Crystal & Symmetry & Method & Remark & net spin moment [μ_B/atom] \\
\hline
intermetallic Ti$_{4}$Au$_{3}$Sn$_{2}$ & C2/m & DFT-r2SCAN & - & 0.0 \\
intermetallic CaCoGa$_{3}$ & Pnma & DFT-r2SCAN & - & 0.0 \\
manganese aluminum boride Mn$_{3}$AlB$_{4}$ & Pmmm & DFT-r2SCAN & - & 0.0 \\
Li$_{2}$Ge$_{2}$Te$_{3}$ & R$\bar{3}$m & DFT-r2SCAN & - & 0.0 \\
intermetallic La$_{8}$Co$_{3}$Pt & P1 & DFT-r2SCAN & - & 0.0 \\
manganese gold indium telluride MnAuInTe$_{3}$ & Cmcm & r2SCAN+rVV10 & - & 0.7 \\
ordered Sc$_{0.5}$Al$_{0.5}$N & Pmc2$_{1}$ & DFT-HSE06 & - & 0.0 \\
Cs4KNiO4 & P21/c & r2SCAN+U & the magnetic order is undecided & 0.0 \\